Computed values

| Compound | Symmetry | Functional | Result |
|---|---|---|---|
| NaBaSr3Ta3O12 | R-3m | r²SCAN | unit cell volume (hexagonal axes, Z = 3) 816.1 Å³ |
| cubic Hg3Se2F2 | I2_13 | r²SCAN+rVV10 | unit cell volume 570.9 Å³; number of formula units Z 4 |
| cubic indium nickel antimonide (InNiSb) | F-43m | LDA | unit cell volume (12 atoms) 233.3 Å³; volume per atom 19.44 Å³ |
| tetragonal titanium tantalum oxide (TiTaO4) | I-4m2 | PBEsol | unit cell volume 146.7 Å³; number of formula units Z 2 |
| aluminum arsenide (AlAs) | - | PBEsol | unit cell volume 183.4 Å³; number of formula units Z 4; volume per atom 22.92 Å³ |
| monoclinic cesium potassium cobalt selenide (Cs2KCo3Se6) | C2/m | PBEsol+U | unit cell volume 535.1 Å³; number of formula units Z 2; volume per atom 22.30 Å³ |
| tetragonal rubidium cadmium scandium nitride (RbCdScN2) | P-4m2 | MACE-MPA-0 (machine-learned potential) | unit cell volume (Z = 1) 110.0 Å³ |
| Pd3Te | I-4 | MACE-MPA-0 (machine-learned potential) | unit cell volume 565.5 Å³; number of formula units Z 8 |
| orthorhombic Ga3AlCo2Ir4Hf2Ti4 | Fmm2 | r²SCAN | unit cell volume 951.0 Å³; number of atoms in the cell 64 |
| CoGeMoSe6 | P3m1 | r²SCAN+rVV10 | unit cell volume 183.0 Å³; number of formula units Z 1 |
| triclinic C14H10N4Se4 | P-1 | rVV10 | unit cell volume 362.6 Å³; number of formula units Z 1 |
| monoclinic cadmium lead tin sulfide (CdPb3Sn2S6) | Pm | PET-MAD-S 1.6 (machine-learned potential) | unit cell volume 305.7 Å³; number of formula units Z 1 |